Au1 Cu1 Sn1 in I4/mmm by MACE-MPA-0 (machine-learned potential) → unit-cell volume 226.5 Å³, number of atoms in the cell 12
H1 Se2 V1 in R3m by vdW-DF3-opt1 → unit-cell volume (hexagonal axes) 177.2 Å³, number of formula units Z 3
In1 La1 S3 Zn1 in Pnma by r²SCAN → unit-cell volume 582.5 Å³, number of formula units Z 4
Nb1 Rb3 Te4 in I-43m by MACE-MPA-0 (machine-learned potential) → unit-cell volume 712.0 Å³, number of formula units Z 2
Fe3 Nb2 Rh1 in P6_3/mmc by r²SCAN → unit-cell volume 170.4 Å³, number of formula units Z 2, volume per atom 14.20 Å³
Mg2Al2GeTe3 in P21 by HSE06 → unit-cell volume 481.6 Å³, number of atoms in the cell 16
La1 Lu1 O8 V2 in I-4m2 by PET-MAD-S 1.6+D3(BJ) (machine-learned potential) → unit-cell volume 331.6 Å³, number of atoms in the cell 24, volume per atom 13.82 Å³
Al4 N2 P1 Sb1 in R3m by r2SCAN+rVV10 → unit-cell volume (hexagonal axes, 24 atoms) 391.6 Å³
Co3IrSb4Te4 in R3 by LDA+U → unit-cell volume (hexagonal axes, 36 atoms) 711.9 Å³
Se4 Te2 Ti3 in P-3m1 by PBE+D3(BJ) → unit-cell volume (9 atoms) 196.6 Å³
Br6 Rb3 Y1 in R-3 by PBEsol → unit-cell volume (hexagonal axes, Z = 3) 1202 Å³
Na1 O2 Ta1 in P6_3/mmc by r²SCAN → unit-cell volume 86.64 Å³, number of formula units Z 2
C2 Si2 U3 in I4/mmm by r²SCAN → unit-cell volume 238.1 Å³, number of formula units Z 2
beta-GeTe by PBE → unit-cell volume 223.2 Å³, number of formula units Z 4, volume per atom 27.90 Å³
Cl1 Cu1 in I4/m by r2SCAN+rVV10 → unit-cell volume (Z = 8) 352.0 Å³
cubic ZnS by r²SCAN → unit-cell volume (Z = 4) 156.6 Å³
Br4 O1 Tl1 W1 in C2/m by vdW-DF3-opt2 → unit-cell volume (Z = 2) 363.8 Å³
Ba1 Fe4 Mn2 O11 in Cc by r2SCAN+U → unit-cell volume 784.8 Å³, number of atoms in the cell 72
Fe1 O5 Ra3 in Ibam by r²SCAN → unit-cell volume 675.0 Å³, number of atoms in the cell 36
RhIn2 in P4/mmm by PBEsol → unit-cell volume (Z = 1) 62.32 Å³
Au2SiS3 in Cmc21 by r2SCAN+D3(BJ)-ATM → unit-cell volume 544.7 Å³, number of formula units Z 4
Fe1 Mn2 Si1 in F-43m by r²SCAN → unit-cell volume 180.6 Å³, number of atoms in the cell 16
Ge1 Ho1 Mg1 in P-62m by r²SCAN → unit-cell volume 194.7 Å³, number of atoms in the cell 9
Cu4 In1 Pd7 in P-1 by r²SCAN → unit-cell volume (Z = 1) 171.2 Å³
Ba2TmCu3O7 in Pmmm by r²SCAN → unit-cell volume (Z = 1) 169.9 Å³
Be1 Mo1 O4 in F-43m by r²SCAN → unit-cell volume (Z = 4) 472.3 Å³
Mg2C in Fm-3m by LDA → unit-cell volume (Z = 4) 156.9 Å³
Co2 O12 Sr3 Te2 in P1 by r2SCAN+rVV10 → unit-cell volume (19 atoms) 236.5 Å³
Au1 Er1 Se3 Sr1 in Cmcm by r2SCAN+rVV10 → unit-cell volume (24 atoms) 590.6 Å³
Al4 Cd1 Ir4 Mg3 Rh4 in P-43m by SevenNet-0 (machine-learned potential) → unit-cell volume (16 atoms) 233.4 Å³, volume per atom 14.59 Å³
W3Mo3Al2 in R32 by LDA → unit-cell volume (hexagonal axes) 354.2 Å³, number of formula units Z 3
Co3 Mn1 in R-3m by r²SCAN → unit-cell volume (hexagonal axes) 138.5 Å³, number of atoms in the cell 12